| Formula | Symmetry | Theory | Volume magnetization μ_0M [T] | DOS spin polarization at E_F [%] |
|---|---|---|---|---|
| Ni12CuSn3 | P4/mmm | r2SCAN | 0.18 | -64 |